Simulation summary

We ran DFT-PBEsol on a neutral vacancy on the Se sublattice (next to 2 V) in CsVSe₃ in C222₁ (40 atoms per supercell, pure elements as reference) and found that its defect formation energy is 0.51 eV. We ran r2SCAN+rVV10 on BaMo₆Te₈ in R3̄ and found that its unscreened plasma energy of free electrons is 1.12 eV, its least unscreened plasma energy over polarisations is 0.88 eV, its lowest plasmon is 17.08 eV, its sunlight absorbed by an opaque piece is 61 %, its daylight through a 10 nm film is 32 % and its width of hyperbolic range is 0.00 eV. When ordered Rb₂AgSb₀.₅P₀.₅ in Amm2 is calculated with r2SCAN+rVV10, the volume is 33.7 Å³ per atom. We ran DFT (r2SCAN) on ScPaS₃ in Cmcm and found that its mean Bader charge (Sc) is 1.79 e, its mean Bader charge (Pa) is 2.08 e and its mean Bader charge (S) is -1.29 e. We ran DFT (r2SCAN) on Hg₂O₂HBr in Cmmm and found that its distance to the next valence band is 0.00 eV. When MoN in P6₃/mmc is calculated with DFT (r2SCAN), the interband ε2 (3 eV) is 12 and the interband ε2 (5 eV) is 9.4. When an Al-for-In substitution in rock-salt InTe (1 out of 16) is calculated with hybrid DFT (HSE06), the substitution energy is 0.18 eV. We ran r2SCAN+rVV10 on Ta2PtSe4S2 in C2/m and found that its colour CIELAB (L*) is 64, its colour CIELAB (a*) is 2, its colour CIELAB (b*) is -1 and its colour CIELAB (C*) is 2. We ran hybrid DFT (HSE06) on CeYCl5 in P21/m and found that its sizes of the largest moments within atomic spheres (Ce) is 1.16 μB and its sizes of the largest moments within atomic spheres (Y) is 0.16 μB. We ran r2SCAN+rVV10 on cubic lanthanum antimonide (100)/tetragonal PdHg (101) and found that its work of separation is 1.48 J/m², its shortest distance across is 2.67 Å and its contact potential is -0.841 eV. We ran DFT (r2SCAN) on MgSnO₃ in I4/mcm (remark: has imaginary modes) and found that its most imaginary phonon frequency is -298 cm-1, its highest phonon frequency is 963 cm-1 and its highest longitudinal phonon frequency at gamma is 963 cm-1. When H in an interstitial position in Ti₂Pt₂PbSn in P4̄m2 is calculated with r2SCAN+rVV10, against HSE06's band edges, the defect's donor level, below the conduction-band bottom is 0.46 eV, the defect's acceptor level, above the valence-band top is 0.74 eV, the defect's deepest level, from the nearer band edge is 0.46 eV and the formation energy of interstitial H⁺ at the valence-band top is 0.97 eV.